Calculated properties

According to r2SCAN+U, Ba2VSi2O8 (P4bm) (remark: the magnetic order is undecided) has a total spin moment of 0.00 μB/formula unit.
According to WC, L12 Ni3Pd (Pm-3m) has a total spin moment of 2.48 μB/formula unit.